First-principles data

K2OsZnC6N6 [Fm-3m, no. 225] by DFT (r2SCAN) => conventional cell volume 1190 Å³, number of formula units Z 4
cubic SrTiO3 [Pm-3m] by LAK => cell volume V 60.95 Å³, number of formula units Z 1
WInO4 [Cmmm, no. 65] by SevenNet-0 (machine-learned potential) (remark: doubtful: it relaxed to a cell whose proportions differ from the given one's by over 8%) => volume of the unit cell 152.3 Å³, number of formula units Z 2
Pb4ZnSe5 [I4/mmm, no. 139] by DFT (PBEsol) => volume of the conventional unit cell (Z = 2) 537.5 Å³
AlZr3N2 [P63/mmc, no. 194] by DFT (r2SCAN) => conventional cell volume (Z = 2) 178.7 Å³
PbGe5Si2 [P3m1, no. 156] by GFN1-xTB (tight binding) => volume of the unit cell 204.5 Å³, number of formula units Z 1, volume per atom 25.56 Å³
C12H8N2S4 [P-1] by r²SCAN+D3(BJ)-ATM => unit cell volume (26 atoms) 304.5 Å³, volume per atom 11.71 Å³
AlCu2GaO4 [P-3m1, no. 164] by MACE-MPA-0 (machine-learned potential) => unit-cell volume (8 atoms) 86.90 Å³
InGaAsP [P1, no. 1] by r²SCAN+D4 => volume of the unit cell 602.4 Å³, number of atoms in the cell 24, volume per atom 25.10 Å³
SnGe [P-3m1] by PET-MAD-S 1.6 (machine-learned potential) => cell volume V 117.9 Å³, number of formula units Z 2
Li2Pd3B [P4332, no. 212] by MS2 => unit cell volume (24 atoms) 306.2 Å³, volume per atom 12.76 Å³
Ta2Co [I4/mcm, no. 140] by rVV10 => conventional cell volume 190.6 Å³, number of formula units Z 4
NbAl [R-3m] by DFT (PBE) => conventional cell volume (hexagonal axes, 6 atoms) 104.2 Å³, volume per atom 17.37 Å³
half-Heusler MgNiSb [F-43m] by DFT (LDA) => volume of the unit cell (Z = 4) 213.9 Å³
Pd2AlO6 [P2/m, no. 10] by DFT (r2SCAN) => unit-cell volume 179.8 Å³, number of formula units Z 2, volume per atom 9.990 Å³
CdZn4SSe4 [R3m, no. 160] by DFT (PBEsol) => unit cell volume (hexagonal axes) 682.9 Å³, number of formula units Z 3
MnSnO3 [R-3c, no. 167] by r²SCAN+U => unit cell volume (hexagonal axes) 354.6 Å³, number of atoms in the cell 30
NaLiCl2 [P4/mmm, no. 123] by DFT (PBEsol) => cell volume 77.32 Å³, number of formula units Z 1
PdAuIn4 [P4/mmm, no. 123] by r²SCAN+D3(BJ)-ATM => volume of the unit cell 134.0 Å³, number of atoms in the cell 6, volume per atom 22.34 Å³
GdCrC2 [Amm2, no. 38] by DFT (r2SCAN) => unit cell volume (Z = 2) 105.5 Å³
Dy3InSe2 [P-3m1] by r²SCAN+rVV10 => unit cell volume (6 atoms) 150.2 Å³
Ta2OsIr4Pd [P4/mmm, no. 123] by DFT (r2SCAN) => unit-cell volume 118.9 Å³, number of formula units Z 1, volume per atom 14.86 Å³
TiW3 [Immm, no. 71] by EAM (force field) => unit-cell volume 130.2 Å³, number of formula units Z 2
NF3 [F23] by r²SCAN+rVV10 => cell volume V (64 atoms) 1406 Å³
CuNb3O8 [P21/c, no. 14] by r²SCAN+rVV10 => unit cell volume (Z = 4) 548.6 Å³
Mo3InTe3 [P63/m] by PET-OMAD-S (machine-learned potential) => conventional cell volume (14 atoms) 345.8 Å³
SrZnGe2O6 [C2/c, no. 15] by DFT (r2SCAN) => unit cell volume (Z = 4) 577.6 Å³, volume per atom 14.44 Å³
Sr2ZnBi2 [Ibam] by DFT (PBE) => unit cell volume (20 atoms) 686.9 Å³
Cd2ZnS3 [P3m1, no. 156] by MACE-MPA-0 (machine-learned potential) => unit cell volume 145.2 Å³, number of atoms in the cell 6
CaSrZn2Sn2 [P-3m1, no. 164] by PET-OMat-S (machine-learned potential) => unit cell volume 160.1 Å³, number of atoms in the cell 6, volume per atom 26.69 Å³
GePbCSn [P3m1, no. 156] by DFT (PBEsol) => volume of the unit cell (4 atoms) 88.43 Å³, volume per atom 22.11 Å³
Cs2TaOBr5 [I4mm, no. 107] by DFT (PBEsol) => conventional cell volume 598.6 Å³, number of atoms in the cell 18